Calculated properties

* Zr2Au2InAl (Pm): r2SCAN energy above the hull (EAH) 16 meV/atom, cohesive energy 4.67 eV/atom, D_calc 9.19 g/cc, formation enthalpy with spin-orbit coupling -0.682 eV/atom
* monoclinic SrCo₂Br₆ (C2/c): r2SCAN+U+rVV10 energy above the hull (EAH) 77 meV/atom, D_calc 4.15 g/cc
* trigonal CsBaCrH₆ (P3m1): r2SCAN energy above the hull (EAH) 33 meV/atom, cohesive energy 2.60 eV/atom, D_calc 3.77 g/cc
* tetragonal Sr₄SnSe₅ (I4): r2SCAN+rVV10 energy above the hull (EAH) 20 meV/atom, cohesive energy 4.46 eV/atom, D_calc 4.78 g/cc, formation enthalpy with spin-orbit coupling -1.982 eV/atom
* Ca2ZnSi2O7 (P-421m): r2SCAN energy above the hull (EAH) 8 meV/atom, cohesive energy 5.90 eV/atom, D_calc 3.42 g/cc; vs measured: density = 3.4 g/cm³ (hardystonite)
* tetragonal Li₂PuCl₆ (P4₂/mnm): r2SCAN energy above the hull (EAH) 1 meV/atom, cohesive energy 3.65 eV/atom, D_calc 3.59 g/cc, formation enthalpy with spin-orbit coupling -2.095 eV/atom
* K4V2O7 (C2/m): r2SCAN energy above the hull (EAH) 0.0 meV/atom, cohesive energy 4.98 eV/atom, D_calc 2.72 g/cc
* monoclinic NbS₂I₂ (C2/m): r2SCAN+rVV10 energy above the hull (EAH) 0.0 meV/atom, cohesive energy 3.94 eV/atom, D_calc 4.71 g/cc, formation enthalpy with spin-orbit coupling -0.769 eV/atom
* orthorhombic Fr₂Al₂As₂O₇ (Imm2): r2SCAN energy above the hull (EAH) 0.0 meV/atom, D_calc 5.04 g/cc, formation enthalpy with spin-orbit coupling -2.290 eV/atom
* cubic RaLaCrTiO₆ (F-43m): r2SCAN+U energy above the hull (EAH) 64 meV/atom, D_calc 7.44 g/cc, formation enthalpy with spin-orbit coupling -3.181 eV/atom
* rhombohedral K₃La₃CeSe₈ (R-3m): r2SCAN+rVV10 energy above the hull (EAH) 47 meV/atom, cohesive energy 4.78 eV/atom, D_calc 4.32 g/cc
* monoclinic PbCuCoF₆ (C2/c): r2SCAN+U energy above the hull (EAH) 38 meV/atom, D_calc 5.63 g/cc, formation enthalpy with spin-orbit coupling -2.188 eV/atom
* FrAs2 (C2/m): r2SCAN+rVV10 energy above the hull (EAH) 37 meV/atom, D_calc 5.96 g/cc, formation enthalpy with spin-orbit coupling -0.452 eV/atom
* monoclinic C₃H₇N₃O₄S (P2₁/c): r2SCAN+rVV10 energy above the hull (EAH) 248 meV/atom, cohesive energy 4.28 eV/atom, D_calc 1.85 g/cc
* monoclinic Na₃Mg₂SbS₆ (C2/m): r2SCAN energy above the hull (EAH) 0.0 meV/atom, cohesive energy 3.44 eV/atom, D_calc 2.97 g/cc, formation enthalpy with spin-orbit coupling -1.196 eV/atom
* triclinic C₁₅H₁₅F₃N₂O₂S (P-1): r2SCAN+rVV10 energy above the hull (EAH) 235 meV/atom, cohesive energy 4.87 eV/atom, D_calc 1.57 g/cc